According to DFT-r2SCAN, triclinic Zn15FeHf16O48 in P1, #1 has a cell volume of 939.2 Å³ and a number of atoms in the cell of 80. According to DFT-r2SCAN, orthorhombic LaZnIn2 in Cmcm, #63 has a cell volume of 798.7 Å³ and a number of atoms in the cell of 32. According to DFT-r2SCAN, monoclinic Ni8GaB2 in C2/m, #12 has a cell volume (22 atoms) of 219.3 Å³. At the PET-OMat-S (machine-learned potential) level, monoclinic Pd5In in C2/m, #12 shows a cell volume of 192.5 Å³ and a number of formula units Z of 2. At the r²SCAN+rVV10 level, monoclinic K3PaBr6 in P21/c, #14 shows a cell volume (Z = 2) of 722.2 Å³. At the DFT-PBEsol level, tetragonal Pb2ZrTiO6 in P4/mmm, #123 shows a cell volume of 131.2 Å³ and a number of atoms in the cell of 10. At the MACE-MPA-0 (machine-learned potential) level, CdHg4Se3Te2 in Cm shows a cell volume of 667.4 Å³ and a number of formula units Z of 2. At the CAM-B3LYP level, monoclinic Sn3SSe2 in C2/c, #15 shows a cell volume of 686.5 Å³ and a number of atoms in the cell of 24.